When TaTi$_2$W$_3$ [Amm2, orthorhombic] is calculated with DFT (r2SCAN), the electron-phonon coupling parameter is 0.787 and the average distance an electron travels between collisions at room temperature is 2.692 nm.
We ran DFT (r2SCAN) on AlPt$_2$ [Fm$\bar{3}$m, cubic] and found that its electron-phonon coupling parameter is 0.151 and its average distance an electron travels between collisions at room temperature is 36.41 nm.